Hg₃ZnS₄ in No. 160 by SevenNet-0 (machine-learned potential) => cell volume (hexagonal axes) 606.8 Å³, number of formula units Z 3
PtAg₅ in No. 123 by PBEsol => unit cell volume 97.66 Å³, number of atoms in the cell 6